First-principles data

In experiments on unstrained SiO2 (α-cristobalite, P41212), the refractive index is 1.484 (at 589.2 nm). In experiments on unstrained SiO2 (α-quartz, P3121), the exciton binding energy is 0.6 eV (single crystal, approximate, absorption edge minus first exciton peak). HSE06+BSE gives alpha-cristobalite silicon(IV) oxide in #92 (under uniaxial strain of +2% in the [001] direction) an Eb^exc of the direct-exciton ground state of 1.281 eV and a BSE refractive index at 589 nm of 1.518.